{"compound": "RhZn2", "space_group": "I41/amd, no. 141", "method": "r2SCAN", "unscreened intraband plasma energy [eV]": 4.34, "smallest principal Drude plasma energy ħω_p [eV]": 2.97, "energy of the lowest plasmon mode [eV]": 15.21, "−Re(ε)/Im(ε) at a wavelength of 633 nm": 0.26, "solar absorptance at zero transmittance [%]": 43, "visible transmittance T_vis at a film thickness of 10 nm [%]": 34}
{"compound": "La3Ni3Al", "space_group": "Cmcm, no. 63", "method": "r2SCAN", "unscreened intraband plasma energy [eV]": 2.84, "smallest principal Drude plasma energy ħω_p [eV]": 2.50, "energy of the lowest plasmon mode [eV]": 11.95, "−Re(ε)/Im(ε) at a wavelength of 633 nm": 0.23, "solar absorptance at zero transmittance [%]": 37, "visible transmittance T_vis at a film thickness of 10 nm [%]": 22}
{"compound": "YMg4Ag5", "space_group": "P4/mmm, no. 123", "method": "r2SCAN", "unscreened intraband plasma energy [eV]": 6.55, "smallest principal Drude plasma energy ħω_p [eV]": 6.08, "energy of the lowest plasmon mode [eV]": 9.40, "−Re(ε)/Im(ε) at a wavelength of 633 nm": 0.93, "solar absorptance at zero transmittance [%]": 22, "visible transmittance T_vis at a film thickness of 10 nm [%]": 29}
{"compound": "Pd4Cu3Sb2", "space_group": "C2/m, no. 12", "method": "r2SCAN", "unscreened intraband plasma energy [eV]": 5.39, "smallest principal Drude plasma energy ħω_p [eV]": 4.62, "energy of the lowest plasmon mode [eV]": 15.20, "−Re(ε)/Im(ε) at a wavelength of 633 nm": 0.33, "solar absorptance at zero transmittance [%]": 36, "visible transmittance T_vis at a film thickness of 10 nm [%]": 32}
{"compound": "Zr2Ni6Ge", "space_group": "P-3m1, no. 164", "method": "r2SCAN", "unscreened intraband plasma energy [eV]": 3.25, "smallest principal Drude plasma energy ħω_p [eV]": 2.94, "energy of the lowest plasmon mode [eV]": 15.21, "−Re(ε)/Im(ε) at a wavelength of 633 nm": 0.14, "solar absorptance at zero transmittance [%]": 38, "visible transmittance T_vis at a film thickness of 10 nm [%]": 19}
{"compound": "Ba3Nb2O5S2", "space_group": "I4/mmm, no. 139", "method": "r2SCAN", "unscreened intraband plasma energy [eV]": 2.99, "smallest principal Drude plasma energy ħω_p [eV]": 0.39, "energy of the lowest plasmon mode [eV]": 1.57, "photon-energy span of the clear window above the plasmon [eV]": 1.32, "solar absorptance at zero transmittance [%]": 58, "visible transmittance T_vis at a film thickness of 10 nm [%]": 93}
{"compound": "LaThN2", "space_group": "R-3m", "method": "r2SCAN", "unscreened intraband plasma energy [eV]": 4.80, "smallest principal Drude plasma energy ħω_p [eV]": 4.69, "energy of the lowest plasmon mode [eV]": 1.94, "photon-energy span of the clear window above the plasmon [eV]": 0.51, "solar absorptance at zero transmittance [%]": 49, "visible transmittance T_vis at a film thickness of 10 nm [%]": 90}
{"compound": "Zr10Ga3Sb3", "space_group": "P-62m", "method": "r2SCAN", "unscreened intraband plasma energy [eV]": 2.46, "smallest principal Drude plasma energy ħω_p [eV]": 2.14, "energy of the lowest plasmon mode [eV]": 16.85, "solar absorptance at zero transmittance [%]": 47, "visible transmittance T_vis at a film thickness of 10 nm [%]": 22, "spectral width of the hyperbolic regime [eV]": 0.00}
{"compound": "Ba4RhO2", "space_group": "Cmcm, no. 63", "method": "r2SCAN+rVV10", "unscreened intraband plasma energy [eV]": 2.15, "smallest principal Drude plasma energy ħω_p [eV]": 0.93, "solar absorptance at zero transmittance [%]": 62, "visible transmittance T_vis at a film thickness of 10 nm [%]": 36, "spectral width of the hyperbolic regime [eV]": 0.41, "average imaginary part of the interband relative permittivity (800–2500 nm)": 5.3}
{"compound": "TbPtSn", "space_group": "Pnma, no. 62", "method": "r2SCAN", "unscreened intraband plasma energy [eV]": 3.80, "smallest principal Drude plasma energy ħω_p [eV]": 3.07, "energy of the lowest plasmon mode [eV]": 14.17, "solar absorptance at zero transmittance [%]": 49, "visible transmittance T_vis at a film thickness of 10 nm [%]": 36, "spectral width of the hyperbolic regime [eV]": 0.00}
{"compound": "Sr5Pd2Au", "space_group": "I4/mcm", "method": "r2SCAN", "unscreened intraband plasma energy [eV]": 2.37, "smallest principal Drude plasma energy ħω_p [eV]": 2.27, "energy of the lowest plasmon mode [eV]": 7.45, "−Re(ε)/Im(ε) at a wavelength of 633 nm": 0.42, "solar absorptance at zero transmittance [%]": 43, "visible transmittance T_vis at a film thickness of 10 nm [%]": 41}
{"compound": "TiRhIn", "space_group": "P4/mmm", "method": "r2SCAN", "unscreened intraband plasma energy [eV]": 2.04, "smallest principal Drude plasma energy ħω_p [eV]": 1.82, "energy of the lowest plasmon mode [eV]": 13.14, "solar absorptance at zero transmittance [%]": 46, "visible transmittance T_vis at a film thickness of 10 nm [%]": 23, "spectral width of the hyperbolic regime [eV]": 0.00}